DFT results

According to r2SCAN+U, hexagonal Sr5Mn3O12F (space group P63/m, No. 176) has a dω_max/dP of 5.5 cm-1/GPa, a γi of the highest-frequency mode of 0.49, a minimum mode Grüneisen parameter for frequencies at or above 50 cm-1 of -3.6 and a bulk modulus of 77 GPa. At the r2SCAN level, tetragonal LaPd2Ga2 (space group P4/nmm, No. 129) shows a dω_max/dP of 4.8 cm-1/GPa, a γi of the highest-frequency mode of 2.47, a minimum mode Grüneisen parameter for frequencies at or above 50 cm-1 of 1.3 and a bulk modulus of 107 GPa. At the r2SCAN+rVV10 level, B1 LaP shows a dω_max/dP of 3.9 cm-1/GPa, a γi of the highest-frequency mode of 1.90, a minimum mode Grüneisen parameter for frequencies at or above 50 cm-1 of 1.9 and a bulk modulus of 78 GPa. Measurements on it find a bulk modulus of 67 GPa. According to r2SCAN, orthorhombic ZrGa2 (space group Cmmm, No. 65) has a dω_max/dP of 3.6 cm-1/GPa, a γi of the highest-frequency mode of 1.62, a minimum mode Grüneisen parameter for frequencies at or above 50 cm-1 of 1.1 and a bulk modulus of 109 GPa.